Q: What does r2SCAN give for ZrMnRu2 in P4/mmm, No. 123?
A: The R(450 nm) is 51 %, the R(550 nm) is 51 %, the R(633 nm) is 51 % and the R(650 nm) is 51 %.

Task: estimate the r2SCAN+rVV10 result for CuAl (11-2) deposited on Cu2SnTe3 (010).
Answer: interfacial work of separation 1.30 J/m2, shortest nearest-neighbor distance across the interface 2.46 angstrom and contact potential difference Φ(film) − Φ(substrate) -0.174 eV

Task: estimate the HSE12 result for A15 V3Sn.
Answer: lowest zone-center optical phonon frequency (negative if imaginary) 92.76 cm-1

Task: estimate the r2SCAN with spin–orbit coupling result for Ti2CS MAX phase (remark: The undoped crystal's own electrons and holes change the coefficient by 10 μV/K or more up to 10²¹ per cm³ at 300 K, up to 10²¹ at 600 K and up to 10²¹ at 900 K, and the second set's often at heavier doping and lower temperature too. Those values, of which some even have their sign reversed, hang on the overlap, and on giving electrons and holes the same relaxation time. r2SCAN can close a real gap).
Answer: undoped Seebeck coefficient at 300 K -23 μV K⁻¹, undoped Seebeck coefficient at 600 K -29 μV K⁻¹ and undoped Seebeck coefficient at 900 K -28 μV K⁻¹

Q: What does r2SCAN+U give for Sr3CoRuO6 in C2/c?
A: The phonon free energy at 50 K is 53 meV per atom, the phonon free energy at 100 K is 52 meV per atom, the phonon free energy at 200 K is 40 meV per atom, the phonon free energy at 298 K is 20 meV per atom, the phonon free energy at 600 K is -80 meV per atom and the phonon free energy at 1000 K is -269 meV per atom.

Task: estimate the r2SCAN+U result for Mn6OF11 in C2, No. 5.
Answer: hull distance 27 meV per atom and crystal density 4.01 g/cm^3

Task: estimate the r2SCAN result for Sr2Bi2Ti2OF2 in I4/mmm, No. 139 (remark: In frozen waves, with the same functional and other k-points, the mode nearest to the one at 444 cm⁻¹ lies at 464, so that frequency is doubtful).
Answer: dω_max/dP 11.8 cm-1/GPa, Gruneisen parameter of the highest phonon mode 1.71, smallest Gruneisen parameter of phonon modes at 50 cm-1 and above -0.16 and K 64 GPa

Task: estimate the r2SCAN result for AlRhO2 in R-3m, No. 166.
Answer: volume 10.1 Å3/atom